r²SCAN gives Ba₃Sc₂Cu₂O₅S₂ (space group I4/mmm) (-1% biaxial strain in the (110) plane) a strain perpendicular to the (110) plane of 0.624 %.